Simulation summary

| Formula | Symmetry | Case | Functional | Frequency of the lowest Γ-point optical mode (negative values denote imaginary frequencies) [cm^-1] |
|---|---|---|---|---|
| Cu2Ga2SeTe3 | C2 | (001) biaxial strain, ε = -1.2% | r²SCAN | 59.84 |
| AuAlSiO4 | I-4 | - | LDA | 10.14 |
| Lu2IClBr4 | P1 | on the lattice of In2IClBr4 | r²SCAN+D3(BJ) | 46.07 |
| Ta3NbAs4O4 | P1 | - | MACE-MPA-0 (machine-learned potential) | 65.96 |